- TiCo2Al2 (R3m): GGA-PBEsol cell volume V (hexagonal axes, 15 atoms) 195.0 Å³
- LiLu2CuTe4 (P-1): r²SCAN+rVV10 cell volume V (Z = 2) 441.0 Å³, volume per atom 27.56 Å³